Calculated properties

Q: What does r2SCAN with HSE06 band edges give for a vacant zinc site in monoclinic SrZn2(AsO4)2 (space group P2_1/c, No. 14) (4e site (0.43, 0.07, 0.72)) (remark: further charges may be stable)?
A: The emission width at 300 K (electron capture at charge -1) is 0.75 eV.